LiMg2In3 in Pmma by DFT (r2SCAN) -> volumetric mass density 5.08 g/cm3, energy relative to competing phases 43 meV/atom, E_coh per atom 2.21 eV atom⁻¹, D(EF) 0.33 per eV per atom
tetragonal rutile VO2 by DFT (r2SCAN) -> volumetric mass density 4.72 g/cm3, E_coh per atom 6.08 eV atom⁻¹, D(EF) 0.43 per eV per atom [lab value: density = 4.65 g/cm³ (C4 (rutile type)); VO2 (monoclinic, P21/c): cohesive energy = 5.9241 eV per atom (0 K)]
BaCu2O3 in I41/amd by r2SCAN+rVV10 -> mean atomic volume 14.8 Å³ per atom
MgTe in F-43m by WC -> directional harmonic mean hole mass ⟨1/mh*⟩⁻¹ 0.404 m₀